## Mg4Rh8AlSi3 (Pm-3m)
r²SCAN results
unit cell volume: 212.7 Å³
number of atoms in the cell: 16